Simulation summary

Within r²SCAN-L, MnIrCoGe [F-43m] (at 9 GPa) is found to have a volume of 13 Å³ per atom. Within optPBE-vdW, TiRu2IrAl2 [Cmmm] is found to have a volume of 14 Å³ per atom. FeTi3Nb2O12 [Cmmm] was studied in r²SCAN+U, where its volume equals 11 Å³ per atom. Within r²SCAN+U+rVV10, LiCoCl3 [P21/m] is found to have a volume of 22 Å³ per atom. Within PET-OMAD-S (machine-learned potential), Zr4Pd4In2BiSb [I-4] (+1% equibiaxial strain in (001)) is found to have a volume of 21 Å³ per atom. Cu2InGaO4 [R-3m] was studied in SevenNet-l3i5 (machine-learned potential), where its volume equals 13 Å³ per atom. Within r2SCAN meta-GGA, Cd4SnSiO8 [P2/m] (at p = 1.5 GPa) is found to have a volume of 12 Å³ per atom. Within r2SCAN meta-GGA, Ti3Zn [I4/mmm] is found to have a volume of 16 Å³ per atom. Within r²SCAN+rVV10, PbMg3Br8 [R-3m] is found to have a volume of 29 Å³ per atom. C2H6Br5SeTa [Cmc21] (-0.8% equibiaxial strain in (100)) was studied in HSE06+D3(BJ), where its volume equals 19 Å³ per atom. Zn4Te3S [Pmc21] was studied in r²SCANh, where its volume equals 26 Å³ per atom. ZrNb2Mo3 [P4/mmm] was studied in r2SCAN meta-GGA, where its volume equals 17 Å³ per atom. Within SG4, La4Zn2Al [R-3m] is found to have a volume of 27 Å³ per atom. C11H24BrNO2 [P-1] was studied in r²SCAN+rVV10, where its volume equals 8 Å³ per atom. ZrTiPd2Cu2Al2 [P-4m2] was studied in r²SCAN-L, where its volume equals 15 Å³ per atom. Within rVV10, ZrTeSe4 [C2/m] is found to have a volume of 27 Å³ per atom.